Calculated properties

- PbMnIn2I6 in R3: r2SCAN+U+rVV10 mn* parallel to the (001) plane 0.94 mₑ, me*[001] 0.64 mₑ
- CaBO₃ in P1, triclinic: SCAN+rVV10 effective mass of electrons 3.85 mₑ
- MgRh₈ in I4/mmm, tetragonal: DFT-r2SCAN CIELAB lightness L* 90, CIELAB a* (+ red, − green) 1, color parameter b* 2, chroma C* 2
- C12H13NO4S in P-1: DFT-HSE06 theoretical min. direct gap 4.39 eV, theoretical Eg^SOC 4.27 eV
- ScSbSe3 in P21/m, Sc on Sb's site, in the growth that favours it most: r2SCAN+rVV10 with HSE06 band edges energy of formation for net charge 0 with the electron chemical potential at the VBM 0.23 eV
- LuRhPo in F4̄3m, cubic: DFT-r2SCAN reflectivity for light of wavelength 450 nm 40 %, reflectivity for light of wavelength 550 nm 39 %, reflectivity for light of wavelength 633 nm 40 %, reflectivity for light of wavelength 650 nm 40 %
- Ag₂BaSnSe₄(001) on La₂SiO₅(100): r2SCAN+rVV10 work of interfacial separation 0.62 J/m^2, shortest film–substrate distance 2.53 Å, interface dipole 1.23 eV
- HgCd2SeS2 in Cmc21: r2SCAN + SOC (remark: The undoped crystal's own electrons and holes change the coefficient by 10 μV/K or more up to 10¹⁸ per cm³ at 900 K, and the second set's often at heavier doping and lower temperature too. Those values hang on the gap, and on giving electrons and holes the same relaxation time. r2SCAN usually makes a gap too narrow. HSE06 gives these bands a gap of 1.34 eV) intrinsic a-axis thermopower at 600 K -559 μV/K, intrinsic a-axis thermopower at 900 K -371 μV/K, Seebeck coefficient Sb of the undoped material at 600 K -560 μV/K, Seebeck coefficient Sb of the undoped material at 900 K -366 μV/K, intrinsic Scc(600 K) -593 μV/K, intrinsic Scc(900 K) -383 μV/K